{"compound": "Tl2ZrGe3O9", "space_group": "P63/m", "method": "HSE06", "total spin moment [μB/formula unit]": 0.00}
{"compound": "HgCr4Se8", "space_group": "F-43m, no. 216", "method": "r2SCAN", "total spin moment [μB/formula unit]": 10.10}
{"compound": "ScPd2B", "space_group": "P6_222, no. 180", "method": "r2SCAN", "total spin moment [μB/formula unit]": 0.00}
{"compound": "LaSeBr", "space_group": "P-62m", "method": "PBE", "total spin moment [μB/formula unit]": 0.00}
{"compound": "CsC2N2I3", "space_group": "Pmmn", "method": "r2SCAN+rVV10", "total spin moment [μB/formula unit]": 0.00}
{"compound": "NaMg2AlTe4", "space_group": "Pmn2_1, no. 31", "method": "HSEsol", "total spin moment [μB/formula unit]": 0.00}
{"compound": "LiAlBr4", "space_group": "Cmcm, no. 63", "method": "LDA", "total spin moment [μB/formula unit]": 0.00}
{"compound": "Ca8Zr3RuO16", "space_group": "C2/m, no. 12", "method": "r2SCAN", "remark": "the magnetic order is undecided", "total spin moment [μB/formula unit]": 2.00}
{"compound": "Li2MnSiO4", "space_group": "I-4, no. 82", "method": "r2SCAN+U", "total spin moment [μB/formula unit]": 0.00}
{"compound": "La8Ge10Si8O13", "space_group": "P-3m1, no. 164", "method": "r2SCAN", "total spin moment [μB/formula unit]": 0.00}
{"compound": "Cd2PbSiP4", "space_group": "I-4, no. 82", "method": "r2SCAN", "total spin moment [μB/formula unit]": 0.00}
{"compound": "W3Mo", "space_group": "Pm-3n, no. 223", "method": "r2SCAN", "total spin moment [μB/formula unit]": 0.00}
{"compound": "Dy2CoRuO6", "space_group": "P21/c", "method": "r2SCAN", "remark": "4f moments left out", "total spin moment [μB/formula unit]": 0.00}
{"compound": "ilmenite-type NaNbO3", "method": "HSE06", "total spin moment [μB/formula unit]": 0.00}
{"compound": "tetragonal KN3", "space_group": "I4/mcm, no. 140", "method": "r2SCAN+rVV10", "total spin moment [μB/formula unit]": 0.00}
{"compound": "ScW2B6", "space_group": "P6/mmm, no. 191", "method": "r2SCAN", "total spin moment [μB/formula unit]": 0.00}
{"compound": "AgHg2InTe4", "space_group": "I-42m, no. 121", "method": "r2SCAN+rVV10", "total spin moment [μB/formula unit]": 0.00}
{"compound": "Sc5Se2", "space_group": "C2/c", "method": "r2SCAN", "total spin moment [μB/formula unit]": 0.00}
{"compound": "La3In5O12", "space_group": "Ia-3d", "method": "r2SCAN", "total spin moment [μB/formula unit]": 0.00}
{"compound": "In3PS3", "space_group": "Cmc21", "method": "r2SCAN", "total spin moment [μB/formula unit]": 0.00}
{"compound": "weberite-type La3TaO7", "space_group": "Cmcm, no. 63", "method": "r2SCAN", "total spin moment [μB/formula unit]": 0.00}
{"compound": "V2O5", "space_group": "P2_1/m, no. 11", "method": "r2SCAN+D4", "total spin moment [μB/formula unit]": 0.00}
{"compound": "HfPt5Sn", "space_group": "P4/mmm, no. 123", "method": "r2SCAN", "total spin moment [μB/formula unit]": 0.00}
{"compound": "RbLi2P", "space_group": "Pmmn, no. 59", "method": "LAK", "total spin moment [μB/formula unit]": 0.00}